Calculated properties

Formula & Space group & Theory & Result \\
\hline
Y$_2$ZnRhO$_6$ & P2$_1$/c, no. 14 & r²SCAN & elastic modulus c$_{46}$ 3.6 GPa \\
Zn$_4$MnS$_5$ & Cm, no. 8 & r²SCAN & elastic modulus c$_{44}$ 38.5 GPa; elastic modulus c$_{55}$ 31.9 GPa; elastic modulus c$_{66}$ 23.2 GPa; elastic modulus c$_{15}$ 4.1 GPa; elastic modulus c$_{25}$ 9.4 GPa; elastic modulus c$_{35}$ -13.3 GPa \\
ordered YAgTe$_{1.5}$S$_{0.5}$ & Cm, no. 8 & r²SCAN+rVV10 and r²SCAN & elastic modulus c$_{11}$ 104 GPa; elastic modulus c$_{12}$ 20.7 GPa; elastic modulus c$_{13}$ 38.0 GPa; elastic modulus c$_{22}$ 96.4 GPa; elastic modulus c$_{23}$ 45.4 GPa; elastic modulus c$_{33}$ 72.8 GPa \\
CaCu2AlSi & Imm2 & r²SCAN & elastic modulus c$_{11}$ 162 GPa; elastic modulus c$_{12}$ 34.9 GPa; elastic modulus c$_{13}$ 64.0 GPa; elastic modulus c$_{22}$ 140 GPa; elastic modulus c$_{23}$ 75.2 GPa; elastic modulus c$_{33}$ 143 GPa \\
HfIrSi & Pnma & r²SCAN & elastic modulus c$_{44}$ 137 GPa; elastic modulus c$_{55}$ 139 GPa; elastic modulus c$_{66}$ 131 GPa \\
C$_{12}$H$_{12}$N$_2$O$_2$ & P2$_1$/c, no. 14 & r²SCAN+rVV10 & elastic modulus c$_{44}$ 5.3 GPa; elastic modulus c$_{55}$ 12.3 GPa; elastic modulus c$_{66}$ 9.1 GPa; elastic modulus c$_{15}$ -0.7 GPa; elastic modulus c$_{25}$ 1.2 GPa; elastic modulus c$_{35}$ 3.3 GPa \\
CrCoNiRh & Pmmm & r²SCAN & elastic modulus c$_{44}$ 162 GPa; elastic modulus c$_{55}$ 153 GPa; elastic modulus c$_{66}$ 142 GPa \\
Ba2SrIn & P4mm & r²SCAN & elastic modulus c$_{11}$ 28.1 GPa; elastic modulus c$_{12}$ 7.2 GPa; elastic modulus c$_{13}$ 8.2 GPa; elastic modulus c$_{33}$ 27.8 GPa; elastic modulus c$_{44}$ 9.1 GPa; elastic modulus c$_{66}$ 11.4 GPa \\
CeNiSn & P6$_3$/mmc, no. 194 & r²SCAN & elastic modulus c$_{11}$ 133 GPa; elastic modulus c$_{12}$ 86.7 GPa; elastic modulus c$_{13}$ 56.0 GPa; elastic modulus c$_{33}$ 66.9 GPa; elastic modulus c$_{44}$ 44.2 GPa \\
La8PtIn2 & C2/m & r²SCAN & elastic modulus c$_{46}$ 0.7 GPa \\
BaCo$_2$Si$_2$O$_7$ & C2/c, no. 15 & r²SCAN+U & elastic modulus c$_{44}$ 55.5 GPa; elastic modulus c$_{55}$ 37.0 GPa; elastic modulus c$_{66}$ 37.4 GPa; elastic modulus c$_{15}$ -1.5 GPa; elastic modulus c$_{25}$ -4.5 GPa; elastic modulus c$_{35}$ 2.0 GPa \\
YFe$_4$Si & Cmmm, no. 65 & r²SCAN & elastic modulus c$_{11}$ 226 GPa; elastic modulus c$_{12}$ 56.1 GPa; elastic modulus c$_{13}$ 91.3 GPa; elastic modulus c$_{22}$ 230 GPa; elastic modulus c$_{23}$ 75.8 GPa; elastic modulus c$_{33}$ 260 GPa \\
Zr$_2$NbRu$_3$ & Cmmm, no. 65 & r²SCAN & elastic modulus c$_{11}$ 300 GPa; elastic modulus c$_{12}$ 167 GPa; elastic modulus c$_{13}$ 152 GPa; elastic modulus c$_{22}$ 307 GPa; elastic modulus c$_{23}$ 156 GPa; elastic modulus c$_{33}$ 320 GPa \\
SrIrIn3Ga & Pmma & r²SCAN & elastic modulus c$_{44}$ 55.4 GPa; elastic modulus c$_{55}$ 39.3 GPa; elastic modulus c$_{66}$ 51.8 GPa \\
HgIn$_4$Te$_3$ & P2/c, no. 13 & r²SCAN+rVV10 & elastic modulus c$_{11}$ 62.6 GPa; elastic modulus c$_{12}$ 28.8 GPa; elastic modulus c$_{13}$ 36.1 GPa; elastic modulus c$_{22}$ 54.5 GPa; elastic modulus c$_{23}$ 33.3 GPa; elastic modulus c$_{33}$ 47.5 GPa \\
Na2Zn2TeO6 & C2/m & r²SCAN & elastic modulus c$_{44}$ 30.6 GPa; elastic modulus c$_{55}$ 30.5 GPa; elastic modulus c$_{66}$ 63.0 GPa; elastic modulus c$_{15}$ 4.7 GPa; elastic modulus c$_{25}$ 1.6 GPa; elastic modulus c$_{35}$ -2.0 GPa \\